Simulation summary

Task: estimate the r2SCAN+rVV10 result for orthorhombic lead zirconate (100) with a tetragonal InGaAs2 (100) [zincblende (110)] overlayer, lattice match 3.
Answer: ideal work of separation (W_sep) 0.684 J/m², smallest cross-interface atomic separation 1.93 angstrom and interfacial dipole 0.835 eV